DFT results

Q: What does PBEsol give for CuCd₂ScTe₄ [I-42m, no. 121]?
A: The volume is 31.5 Å³/atom.

Task: estimate the OFR2 result for ZrV4W [F-43m] (at 6 GPa).
Answer: volume 14.6 Å³/atom

Task: estimate the r2SCAN result for Mg₂TeO₅ [Cmcm, no. 63].
Answer: volume 12.1 Å³/atom

Task: estimate the r2SCAN+rVV10 result for LaPtN [I4/mmm, no. 139].
Answer: volume 18.3 Å³/atom